Computed values

Formula & Space group & System & Theory & Remark & Result \\
\hline
Na$_6$WP$_4$ & P6$_3$mc & at 300 K & DFT (r2SCAN) & - & size of cubic forces relative to harmonic forces in per cent for classical thermal motion 21; four-phonon scattering as a percentage of all scattering of heat-carrying phonons 6; percentage contribution of tunneling to thermal conductivity 11 \\
In2GaAl2Sb5 & I-4m2 & - & DFT-PBEsol & doubtful: the gap is so narrow that the bands may be inverted & effective mass of electrons 0.02 mₑ \\
In & Cmce & - & DFT (r2SCAN) & - & ΔH$_f$ 0.0 eV per atom \\
NaAgZnF$_4$ & Imma & silver vacancy (V$_\text{Ag}$) & r2SCAN with HSE06 band edges & further charges may be stable & emission FWHM at 300 K for electron capture in charge state 0 0.69 eV \\
MnVCl$_4$ & Imma & - & r2SCAN+U & - & minimum vanadium–chlorine bond distance d$_{min}$ 2.51 angstrom; minimum manganese–chlorine bond distance d$_{min}$ 2.55 angstrom \\
Sr3PdP4 & Immm & - & DFT (r2SCAN) & - & Im ε$_{inter}$ at ħω = 3 eV 6.7; Im ε$_{inter}$ at ħω = 5 eV 7.1 \\
CaPtCuAl$_5$ & Imm2 & - & DFT (r2SCAN) & - & Cu quadrupolar coupling magnitude 2.02 MHz; highest Cu NQR frequency 1.04 MHz \\
Hf2ZrNi2Pd2Sb4 & Pm & - & DFT (r2SCAN) & - & DOS at the Fermi level 0.25 per eV per atom \\
Na$_2$SrTa$_2$O$_7$ & I4/mmm & - & DFT (r2SCAN) & - & Sr quadrupolar coupling magnitude 11.9 MHz; highest Sr NQR frequency 1.99 MHz; V$_{zz}$ at the Ta nucleus -14.4 ×10²¹ V/m²; quadrupole asymmetry parameter for tantalum 0.00; Ta quadrupolar coupling magnitude 1105 MHz; highest Ta NQR frequency 237 MHz \\
Aurivillius-phase SrBi$_2$Ta$_2$O$_9$ & Cmc2$_1$ & - & r2SCAN+rVV10 & - & bulk modulus B 84 GPa \\
Ga$_3$VO$_7$ & R3m & at 300 K & DFT (r2SCAN) & - & κ$_{ph}$ 4.1 W/m-K; κ$_L$ (isotopically pure) 4.1 W/m-K; κ$_L$ at 100 nm grain size 3.1 W/m-K; thermal diffusivity due to phonons 1.6 mm²/s; C$_V$ per unit volume 2.56 MJ/(m³ K); mode-heat-capacity-weighted average anharmonic linewidth as a percentage of frequency 4.0 \\
NaLiSrSiO$_4$ & I$\bar{4}$ & -1% biaxial strain in the (001) plane & G0W0+BSE & - & ground-state direct-exciton binding energy 0.763 eV; lowest dipole-allowed exciton energy 6.693 eV; 589 nm refractive index with excitonic contributions included 1.747 \\